Calculated properties

NiIr$_{2}$Zn$_{8}$ (space group Immm, orthorhombic)
functional: DFT (r2SCAN)
volume of the conventional unit cell: 304.5 Å³
number of formula units Z: 2

FeIrCuZn (space group F-43m)
functional: DFT (r2SCAN)
volume of the unit cell (Z = 4): 208.6 Å³

MgBeZn2O4 (space group P3m1)
functional: DFT (r2SCAN)
volume of the unit cell: 84.96 Å³
number of formula units Z: 1

ScMnGe (space group P-62m)
functional: DFT (r2SCAN)
unit cell volume: 155.5 Å³
number of atoms in the cell: 9

SrNiN (space group P4/mmm, tetragonal)
functional: r2SCAN+rVV10
volume of the conventional unit cell (3 atoms): 50.58 Å³

CuSe$_{3}$Br (space group Pmna, orthorhombic)
functional: revTPSS
unit cell volume (Z = 4): 509.6 Å³

Cd2MgSeTe2 (space group Imm2)
functional: PET-OMAD-S (machine-learned potential)
volume of the unit cell: 379.2 Å³
number of formula units Z: 2
volume per atom: 31.60 Å³

Ca7Ta16TeO48 (space group I4/mmm)
functional: r2SCANh
volume of the unit cell: 1869 Å³
number of atoms in the cell: 144

rock-salt CaTe (space group Fm-3m)
functional: r2SCAN-L
unit cell volume (8 atoms): 257.0 Å³

ZnAl2S4 (space group Fd-3m)
functional: DFT-PBEsol
unit cell volume: 991.9 Å³
number of formula units Z: 8
volume per atom: 17.71 Å³

LiCdP (space group P6$_{3}$mc, hexagonal)
functional: PET-OMAD-S (machine-learned potential)
unit cell volume (6 atoms): 109.8 Å³
volume per atom: 18.30 Å³

Ni$_{2}$Pd$_{4}$Ge$_{2}$Si (space group Pm, monoclinic)
functional: DFT-PBE
unit cell volume (Z = 1): 128.5 Å³

Th$_{2}$PtGe$_{2}$As (space group Imm2, orthorhombic)
functional: r2SCAN+rVV10
volume of the conventional unit cell (Z = 2): 264.5 Å³
volume per atom: 22.04 Å³

LaCo2As2 (space group I4/mmm)
functional: DFT-PBEsol
unit-cell volume: 165.9 Å³
number of atoms in the cell: 10

CdZnS2 (space group R3m)
functional: Stillinger-Weber (force field)
unit cell volume (hexagonal axes): 265.9 Å³
number of formula units Z: 3

NaScZr2Se6 (space group P-31m)
functional: r2SCAN+rVV10
unit cell volume (10 atoms): 265.5 Å³